Task: estimate the r²SCAN result for hexagonal ZrRhSn (P-62c).
Answer: Cv (T = 50 K) 24.6 J/(mol K), Cv (T = 100 K) 52.5 J/(mol K), Cv (T = 200 K) 67.8 J/(mol K), Cv (T = 298 K) 71.7 J/(mol K), Cv (T = 600 K) 74.1 J/(mol K) and Cv (T = 1000 K) 74.4 J/(mol K)

Q: What does r2SCAN+rVV10 give for monoclinic BiPdIn2S6 (P2_1/m)?
A: The energy above the convex hull is 122 meV/atom, the cohesive energy (E_coh) is 3.55 eV per atom, the density of states at the Fermi level is 0.09 per eV per atom, the Sommerfeld parameter γ from the bare DOS at E_F is 2.1 mJ/(mol K²), the calculated density is 4.96 g cm⁻³ and the formation enthalpy with spin-orbit coupling is -0.451 eV per atom.

Task: estimate the r²SCAN result for hexagonal Co2As (P-62m).
Answer: energy above the convex hull 133 meV/atom, cohesive energy (E_coh) 4.11 eV per atom, density of states at the Fermi level 0.28 per eV per atom, Sommerfeld parameter γ from the bare DOS at E_F 2.01 mJ/(mol K²) and calculated density 8.81 g cm⁻³
In experiments on Co2As (phase not stated), the density is 8.28 g/cm³.

Q: What does r2SCAN, quasi-harmonic to first order, at constant pressure, with the electrons' part, if any give for VMoMn2Si2 (P-62m)?
A: The C_p(300 K) from r2SCAN is 133.2 J/(mol K).